DFT results

Crystal	Space group	Theory	Remark	Result
Ba3Y4O9	R32	DFT-r2SCAN	signs depend on the cell's orientation	second-harmonic coefficient (d11) -0.41 pm/V
B12H12Sr	P31c, trigonal	DFT-r2SCAN	signs depend on the cell's orientation	second-harmonic coefficient (d33) 3.51 pm/V; second-harmonic coefficient (d31) -1.72 pm/V; second-harmonic coefficient (d11) 0.10 pm/V